Calculated properties

Q: What does PET-MAD-S 1.6 (machine-learned potential) give for CaHOAt (C2/m)?
A: The unit cell volume is 363.9 Å³ and the number of formula units Z is 4.

Q: What does GFN1-xTB (tight binding) give for TiS2 (P-3m1) (remark: doubtful: it relaxed to a cell whose proportions differ from the given one's by over 8%)?
A: The volume of the unit cell is 51.94 Å³ and the number of formula units Z is 1.

Q: What does MS-B86bl give for orthorhombic Al<sub>3</sub>B<sub>2</sub>N<sub>5</sub> (Imm2)?
A: The cell volume (Z = 2) is 172.7 Å³.

Q: What does r²SCAN give for cubic CrCu<sub>3</sub>Te<sub>4</sub> (P-43m)?
A: The unit-cell volume is 207.7 Å³ and the number of atoms in the cell is 8.

Task: estimate the PBEsol result for monoclinic GePdPt<sub>3</sub>Si<sub>3</sub> (Pm).
Answer: unit-cell volume (8 atoms) 121.0 Å³

Task: estimate the r²SCAN result for Ti4Cr2AlSn (I-42d).
Answer: cell volume V 532.2 Å³ and number of atoms in the cell 32

Task: estimate the r²SCAN+U result for monoclinic IrNi<sub>3</sub>O<sub>5</sub> (Pm).
Answer: unit-cell volume (Z = 8) 698.4 Å³ and volume per atom 9.700 Å³

Task: estimate the mBEEF result for orthorhombic InMg<sub>2</sub>NaSe<sub>4</sub> (Ama2).
Answer: unit-cell volume 902.3 Å³ and number of formula units Z 4

Task: estimate the r²SCAN+rVV10 result for stannite CdCu<sub>2</sub>GeSe<sub>4</sub>.
Answer: unit cell volume 364.0 Å³ and number of atoms in the cell 16

Q: What does r²SCAN give for cubic AcNi<sub>2</sub> (Fd-3m)?
A: The unit cell volume is 427.0 Å³ and the number of atoms in the cell is 24.

Q: What does LDA give for orthorhombic Br<sub>3</sub>Cl<sub>3</sub>Cs<sub>2</sub>Tl<sub>2</sub> (Fmm2)?
A: The unit-cell volume is 1371 Å³ and the number of formula units Z is 4.

Q: What does rVV10 give for trigonal S<sub>7</sub>SeTi<sub>2</sub>W<sub>2</sub> (P3m1)?
A: The cell volume is 233.5 Å³, the number of formula units Z is 1 and the volume per atom is 19.46 Å³.

Q: What does r²SCAN give for CoNi2Si6 (C2/m)?
A: The unit cell volume is 228.7 Å³, the number of atoms in the cell is 18 and the volume per atom is 12.70 Å³.

Q: What does r²SCAN give for orthorhombic GeO<sub>4</sub>Si (Cmmm)?
A: The volume of the conventional unit cell (12 atoms) is 102.6 Å³.

Task: estimate the r²SCAN result for Pt6AgB3 (Cm).
Answer: volume of the unit cell (20 atoms) 277.4 Å³ and volume per atom 13.87 Å³

Q: What does EAM (force field) give for Fe5Co3NiPd (Cm)?
A: The cell volume is 235.1 Å³ and the number of atoms in the cell is 20.

Task: estimate the r²SCAN result for tetragonal CuGa<sub>7</sub>La<sub>2</sub> (P4mm).
Answer: volume of the unit cell (10 atoms) 197.0 Å³

Task: estimate the PET-MAD-S 1.6 (machine-learned potential) result for Fr2PdPtH4 (Amm2).
Answer: volume of the conventional unit cell (16 atoms) 388.3 Å³

Task: estimate the LDA result for monoclinic Ge<sub>2</sub>Si<sub>4</sub>W<sub>3</sub> (C2/m).
Answer: volume of the conventional unit cell 245.7 Å³ and number of atoms in the cell 18

Q: What does HSE06+D3 give for monoclinic SSe<sub>3</sub>Si<sub>2</sub> (Cm)?
A: The cell volume V is 349.4 Å³ and the number of formula units Z is 2.

Task: estimate the r²SCAN result for monoclinic F<sub>8</sub>In<sub>2</sub>Zn<sub>3</sub> (C2/m).
Answer: volume of the unit cell 452.1 Å³ and number of atoms in the cell 26

Task: estimate the HSE06 result for Zn2SSe (I-42d).
Answer: cell volume 344.0 Å³ and number of atoms in the cell 16

Q: What does PBEsol give for cubic Ag<sub>4</sub>PdSc (F-43m)?
A: The unit cell volume (Z = 4) is 420.9 Å³.

Q: What does PBEsol give for SnSi5 (Imm2)?
A: The unit cell volume (12 atoms) is 264.9 Å³.

Task: estimate the PBEsol result for MgO (R3m).
Answer: cell volume V (hexagonal axes) 214.3 Å³ and number of formula units Z 9

Task: estimate the r²SCAN+D4 result for LiGeSeS (P-1).
Answer: conventional cell volume (Z = 12) 1068 Å³

Task: estimate the PBE result for KSbS2 (C2/c).
Answer: unit cell volume 498.9 Å³ and number of formula units Z 4

Q: What does PBE give for hexagonal InP (P6<sub>3</sub>/mmc)?
A: The volume of the conventional unit cell (Z = 2) is 86.45 Å³.

Task: estimate the PBE result for cubic GaSb.
Answer: unit cell volume (Z = 4) 242.9 Å³

Q: What does rVV10 give for trigonal SnTe<sub>4</sub>Zr (P-3m1)?
A: The volume of the conventional unit cell is 196.0 Å³, the number of atoms in the cell is 6 and the volume per atom is 32.67 Å³.

Q: What does SOGGA give for orthorhombic Al<sub>4</sub>CoIrNi<sub>2</sub> (Pmmm)?
A: The unit cell volume (Z = 1) is 96.26 Å³.

Q: What does PBE+U give for NaSrCo2F7 (Imma)?
A: The unit cell volume is 610.7 Å³ and the number of atoms in the cell is 44.